ZrHf2SiO8 (Pm) / WC / unit cell volume 136.3 Å³ / number of atoms in the cell 12
tetragonal CuZn2WAs4 (I-42m) / HSE / unit cell volume (16 atoms) 361.9 Å³
monoclinic Fr2Ga2Sb2O (C2/m) / PET-MAD-S 1.6 (machine-learned potential) / unit cell volume 450.6 Å³ / number of formula units Z 2
Pt2Zn (Pmma) / GGA-PBEsol / unit cell volume (Z = 12) 517.7 Å³ / volume per atom 14.38 Å³
monoclinic SnSi6C (Cm) / vdW-DF-cx / unit cell volume 301.4 Å³ / number of atoms in the cell 16
trigonal KNaNbCl6 (P-31c) / r2SCAN+rVV10 / unit cell volume (18 atoms) 512.1 Å³
tetragonal BaAl2Ge2 (I4/mmm) / BEEF-vdW (remark: doubtful: it relaxed to a cell whose proportions differ from the given one's by over 8%) / unit cell volume 241.3 Å³ / number of formula units Z 2
Ag2InGaSe2Te2 (C2) / r²SCAN / unit cell volume 469.3 Å³ / number of formula units Z 2 / volume per atom 29.33 Å³
Sc2O3 (R-3c) / rigid-ion Morse (force field) / unit cell volume (hexagonal axes, 30 atoms) 352.3 Å³
trigonal Al3GaN4 (P3m1) / PET-MAD-S 1.6+D3(BJ) (machine-learned potential) / unit cell volume (16 atoms) 168.8 Å³
rhombohedral KIrSe2 (R3m) / r²SCAN / unit cell volume (hexagonal axes) 277.7 Å³ / number of formula units Z 3 / volume per atom 23.14 Å³
HgMoF3 (Pm-3m) / GGA-PBE / unit cell volume (Z = 1) 77.30 Å³
V5P2N (Pbam) / LDA / unit cell volume (16 atoms) 175.7 Å³ / volume per atom 10.98 Å³
trigonal TiReS3Se (P3m1) / r2SCAN+D3(BJ) / unit cell volume (6 atoms) 113.1 Å³
rutile TiO2 (P42/mnm) / LDA+U / unit cell volume (6 atoms) 62.09 Å³
scheelite-type ZrGeO4 / GGA-PBEsol / unit cell volume (Z = 4) 249.7 Å³